Sc₇In₃ (space group Immm); r2SCAN meta-GGA; bulk elastic modulus 69 GPa
Ta₃W₂Mo (space group P2/m); EAM (force field); bulk elastic modulus 239 GPa
Ca₅In₂O₆ (space group R3̄m); r2SCAN meta-GGA; bulk elastic modulus 55 GPa
AgCoInF₆ (space group P3̄1c); r2SCAN+U; bulk elastic modulus 51 GPa
ZrSn₃S₈ (space group R3̄m); DFT (PBEsol); bulk elastic modulus 39 GPa
RaNiO₃ (space group R3̄m); r2SCAN meta-GGA; bulk elastic modulus 107 GPa
Sr2Cu2Si (space group C2/c); r2SCAN meta-GGA; bulk elastic modulus 44 GPa
BaPbS₄ (space group C2); r2SCAN meta-GGA; bulk elastic modulus 37 GPa